formula	symmetry	theory	energy above hull [meV/atom]	cohesive energy [eV/atom]	states at Fermi level [per eV per atom]	unenhanced Sommerfeld coefficient [mJ/(mol K²)]	density [g/cm³]	formation energy with spin-orbit coupling [eV/atom]
tetragonal PbAm2O2	I4/mmm	r2SCAN meta-GGA	11	4.92	0.77	9.10	11.12	-2.408